## Li8Ta2O9 (#2), O_i defect, in the growth that favours it most
r2SCAN with HSE06 band edges results
formation energy with Fermi level at valence band top (charge +1): 1.05 eV
formation energy with Fermi level at valence band top (charge 0): 2.50 eV
formation energy with Fermi level at valence band top (charge -1): 4.07 eV
formation energy with Fermi level at valence band top (charge -2): 6.63 eV

## Ag6Zn2Al3 (R-3m)
DFT (r2SCAN) results
plasma frequency: 6.38 eV
rms Fermi velocity: 9.17 ×10⁵ m/s
resistivity times mean free path: 12.0 ×10⁻¹⁶ Ω m²
lowest plasma frequency: 6.11 eV
highest plasma frequency: 6.51 eV
resistivity times mean free path along best axis: 11.0 ×10⁻¹⁶ Ω m²

## TlSr2YCl8 (#10)
r2SCAN+rVV10 results
electron mass (at 10° from [101]): 4.3 m_e
electron mass (at 11° from [10−1]): 8.2 m_e

## Si (C2/m)
hybrid DFT (HSE06) results
remark: without LO-TO splitting
top optical phonon: 552 cm⁻¹
observed: Si (diamond, Fd-3m): highest zone-centre phonon 520.2 cm⁻¹ (single crystal, 298 K, Raman scattering)

## I41md NbP(103) on R-3m CdCl2(0001)
r2SCAN+rVV10 results
remark: this method failed a lab check: work of separation
work of separation: 0.25 J/m²

## InSb-IV (#63), Ru_In defect (site 1 of 2), 1 in 12
WC results
remark: doubtful: it includes the strain energy of another functional's geometry
substitution energy: 1.5 eV

## a-Si30.1Sr12.3O27.6N29.9
r2SCAN+rVV10 results
remark: a learned potential made the glass
density: 3.332 g/cm³
Young's modulus: 99.354 GPa
mean coordination of the cations: 4.769
mean bond length: 2.092 Å
formation energy: -2.083 eV/atom

## Zr3Cu4Si2/6H-SiC (000-1) interface
r2SCAN with HSE06 band edges results
remark: this method failed its lab check
electron barrier: 0.57 eV
hole barrier: 2.34 eV

## i-MAX Sc2W4Al3C3
DFT (r2SCAN) results
states at Fermi level with spin-orbit coupling: 0.52 per eV per atom
cohesive energy with spin-orbit coupling: 6.38 eV/atom

## Y2ZnSe4 spinel, Mg_Y defect
r2SCAN+rVV10 with HSE06 band edges results
remark: further charges may be stable
transition level above valence band (0/-1): 0.14 eV
transition level below conduction band (0/-1): 0.92 eV

## HfZrN2 (P63/mmc)
hybrid DFT (HSE06) results
calculated band gap: 0.0 eV

## Fe3Al2Sn (P-3m1)
r2SCAN+SOC results
density of states within about 0.2 eV of the Fermi level: 0.612 states/eV per atom
largest spin moment on one atom: 2.338 μB
largest orbital moment on one atom, in size: 0.071 μB